Crystal & Space group & System & Method & Sommerfeld parameter γ [mJ/(mol K²)] \\
\hline
TiS & P6$_{3}$/mmc & shear strain of +3% between the [11$\bar{2}$0] and [1$\bar{1}$00] directions & PBEsol+DMFT & 3.832 \\